At the LDA level, KOsOCl$_{4}$ [P$\bar{1}$] shows a total magnetic moment of 0.00 μB per formula unit.
According to DD-RSH-CAM, SrReF6 [R-3] (remark: other calculations of this phase find no net moment) has a magnetic moment per formula unit of 3.00 μB.
At the HISS level, TmCuGe [P6$_{3}$mc] (remark: other calculations of this phase find no net moment) shows a total spin moment of 2.02 μB per formula unit.
According to r²SCAN, SrPd2Au4 [I4/mmm] has a total spin moment of 0.00 μB/formula unit.
At the r²SCAN+rVV10 level, Zn$_{2}$TeS [Cm] shows a magnetic moment of 0.00 μB per formula unit.
According to r²SCAN+U, Ba$_{7}$Ru$_{8}$O$_{32}$ [P1] (remark: the magnetic order is undecided) has a total magnetic moment per formula unit of 6.00 Bohr magnetons.
At the r²SCAN level, NiPd$_{5}$Se [P4/mmm] (remark: the magnetic order is undecided) shows a magnetic moment of 1.84 μB per formula unit.
According to r²SCAN, Ca$_{3}$ZnO [Pm$\bar{3}$m] has a magnetic moment of 0.00 μB per formula unit.
At the r²SCAN level, LiCu$_{2}$Sn [Pmmn] shows a total spin moment of 0.00 μB per formula unit.
According to PBE+D3, skutterudite LaOs$_{4}$Sb$_{12}$ has a magnetic moment per formula unit of 0.00 μB.
According to r²SCAN, Rh$_{21}$NiPt$_{2}$ [Immm] (remark: another spin order may be lower) has a magnetic moment of 3.75 μB per formula unit.
At the r²SCAN+rVV10 level, Y6CN2 [C2/m] shows a magnetic moment of 0.00 μB per formula unit.
According to PBEsol, KLa$_{5}$Ti$_{5}$O$_{18}$ [R3] has a total spin moment of 0.00 μB/formula unit.
According to PBEsol, Pr$_{2}$Ag$_{2}$ZnHgGa$_{4}$ [C222] (remark: another spin order may be lower) has a total magnetic moment per formula unit of 4.44 Bohr magnetons.
According to r²SCAN, PbBiOF$_{3}$ [P4/nmm] has a net moment of 0.00 μB/formula unit.
According to r²SCAN+rVV10, Co2PtNi3Al6 [P2/m] (remark: another spin order may be lower) has a magnetic moment of 2.16 μB per formula unit.
At the r²SCAN+rVV10 level, ZnSnSiO$_{5}$ [Pnna] shows a total spin moment of 0.00 μB per formula unit.
According to r²SCAN, Fe$_{4}$TeSeO$_{12}$ [Cmmm] (remark: another spin order may be lower) has a total magnetic moment per formula unit of 11.46 μB.
At the r²SCAN+D4 level, AlOI [Pca21] shows a magnetic moment of 0.00 μB/formula unit.
According to r²SCAN, La$_{10}$Al$_{4}$Ge$_{11}$ [C2/m] has a net moment of 1.89 μB/formula unit.
At the vdW-DF-C09 level, Zr$_{4}$HfCrN$_{6}$ [C2/m] (remark: another spin order may be lower) shows a net magnetic moment of 1.45 μB/formula unit.
According to r²SCAN, Ba$_{2}$CeTi$_{3}$H$_{3}$O$_{6}$ [P6$_{3}$/mmc] has a magnetic moment of 0.00 μB/formula unit.
According to LDA, Cu2Sb-type manganese aluminum germanide has a total spin moment of 2.02 μB/formula unit.
According to r²SCAN, hexagonal MnNiGa has a magnetic moment of 4.0 μB per formula unit.